Calculated properties

wolframite-type GaTaO<sub>4</sub> (P2/c) by HSE06 → volume of the conventional unit cell (12 atoms) 127.1 Å³, volume per atom 10.59 Å³
AgSnTe2 (I41/amd) by PBE → volume of the conventional unit cell 455.0 Å³, number of formula units Z 4
AgBiO2 (C2/m) by SevenNet-0 (machine-learned potential) → volume of the conventional unit cell 304.4 Å³, number of formula units Z 4
PbSi<sub>3</sub>C<sub>2</sub>Ge<sub>2</sub> (P3m1) by PBEsol → volume of the conventional unit cell (8 atoms) 128.5 Å³
LiIn<sub>2</sub>SbTe<sub>2</sub> (I-4m2) by TM → volume of the conventional unit cell 394.8 Å³, number of atoms in the cell 12
RbLiO (P6<sub>3</sub>/mmc) by SCAN → volume of the conventional unit cell (Z = 2) 90.97 Å³
ZrTi<sub>3</sub>O<sub>8</sub> (I-42m) by LDA → volume of the conventional unit cell 235.6 Å³, number of atoms in the cell 24
BeMgZn2Te4 (P-42m) by MACE-MPA-0 (machine-learned potential) → volume of the conventional unit cell 232.9 Å³, number of formula units Z 1
NbTaSi<sub>4</sub> (F222) by PET-OMAD-S (machine-learned potential) → volume of the conventional unit cell 345.0 Å³, number of formula units Z 4
Ca<sub>2</sub>YP (Pnma) by r²SCAN → volume of the conventional unit cell (Z = 4) 469.8 Å³
Ga<sub>2</sub>AsSb (P3m1) by PET-OMat-S (machine-learned potential) → volume of the conventional unit cell 107.7 Å³, number of formula units Z 1
Na<sub>3</sub>Tl<sub>3</sub>VBr<sub>8</sub> (R-3m) by r²SCAN+U+rVV10 → volume of the conventional unit cell (hexagonal axes) 1410 Å³, number of atoms in the cell 45
InGa<sub>2</sub>AlAs<sub>4</sub> (I-42m) by OFR2 → volume of the conventional unit cell 381.3 Å³, number of atoms in the cell 16
CdZn<sub>4</sub>SSe<sub>4</sub> (R3m) by r²SCAN → volume of the conventional unit cell (hexagonal axes) 696.1 Å³, number of formula units Z 3
MnTcO<sub>4</sub> (Pnc2) by r²SCAN → volume of the conventional unit cell (12 atoms) 119.5 Å³, volume per atom 9.960 Å³
BaBiOsO<sub>6</sub> (P312) by r²SCAN → volume of the conventional unit cell (Z = 1) 151.3 Å³
NaLiCoSnO<sub>4</sub> (P2/m) by r²SCAN → volume of the conventional unit cell 86.47 Å³, number of atoms in the cell 8, volume per atom 10.81 Å³
LaY<sub>2</sub>ScP<sub>4</sub> (Imma) by PET-OMAD-S (machine-learned potential) → volume of the conventional unit cell 717.3 Å³, number of formula units Z 4
MoPdNi<sub>4</sub> (F-43m) by HSE12 → volume of the conventional unit cell (24 atoms) 279.1 Å³
Ca<sub>2</sub>Rh<sub>2</sub>In (Immm) by r²SCAN → volume of the conventional unit cell 218.9 Å³, number of formula units Z 2
Ba4NiAgO8 (Cmmm) by PET-OMat-S (machine-learned potential) → volume of the conventional unit cell 452.8 Å³, number of atoms in the cell 28
Ta<sub>3</sub>MoC<sub>2</sub> (P3m1) by r²SCAN → volume of the conventional unit cell 80.77 Å³, number of atoms in the cell 6, volume per atom 13.46 Å³
CdZn<sub>4</sub>Se<sub>5</sub> (R3m) by PET-OMat-S (machine-learned potential) → volume of the conventional unit cell (hexagonal axes) 744.5 Å³, number of formula units Z 3
TaNbWP<sub>3</sub> (Amm2) by PBEsol → volume of the conventional unit cell (24 atoms) 361.6 Å³
SrCaMn<sub>2</sub>Ge<sub>2</sub> (P4mm) by r²SCAN → volume of the conventional unit cell (6 atoms) 136.9 Å³, volume per atom 22.81 Å³
CsRbK<sub>2</sub>Ca<sub>4</sub>Bi<sub>4</sub> (I4mm) by r²SCAN → volume of the conventional unit cell (24 atoms) 1028 Å³
hexagonal InN by MACE-MPA-0+D3(BJ) (machine-learned potential) → volume of the conventional unit cell 63.24 Å³, number of formula units Z 2
Sn<sub>5</sub>O<sub>6</sub> (P2<sub>1</sub>/c) by r²SCAN → volume of the conventional unit cell (22 atoms) 396.9 Å³
MgAg<sub>2</sub>SnS<sub>4</sub> (I-4) by PBEsol → volume of the conventional unit cell (16 atoms) 371.5 Å³
Ca3ZrSi2O9 (P21/c) by PBE0 → volume of the conventional unit cell 784.8 Å³, number of formula units Z 4
Ag2CdGeSe3Te (Cm) by PET-OMat-S (machine-learned potential) → volume of the conventional unit cell 459.6 Å³, number of formula units Z 2, volume per atom 28.73 Å³
Hf2IrZn (P4/mmm) by r²SCAN → volume of the conventional unit cell (4 atoms) 70.16 Å³